## La2FeMo3C4 (space group C222)
MACE-MPA-0 (machine-learned potential) results
remark: doubtful: the cell and its end members may not have kept one structure
formation energy referenced to the I4/mmm phases of LaFe2C2 and LaMo2C2: 24.38 meV/atom